WMoB2 in No. 119; r2SCAN; K0 342 GPa
K3Ce3HfS8 in No. 166; r2SCAN+rVV10; E_VBM − E_VBM(opposite spin) 0.03 eV; opposite-spin CBM relative to the overall CBM 0.04 eV